DFT results

Q: What does DFT-r2SCAN give for CaIrO3 in Pnma?
A: The hull distance is 39 meV atom⁻¹, the E_coh is 5.41 eV atom⁻¹, the N(EF) is 0.32 per eV per atom, the unrenormalized Sommerfeld coefficient γ0 is 3.80 mJ/(mol K²), the calculated density is 8.15 g cm⁻³ and the energy of formation including the spin-orbit interaction is -1.892 eV atom⁻¹.

Task: estimate the DFT-r2SCAN result for PrScSi in I4/mmm, tetragonal.
Answer: hull distance 0.0 meV atom⁻¹, N(EF) 0.51 per eV per atom, unrenormalized Sommerfeld coefficient γ0 3.60 mJ/(mol K²), calculated density 4.75 g cm⁻³ and net magnetisation without the 4f contribution 1 μB per formula unit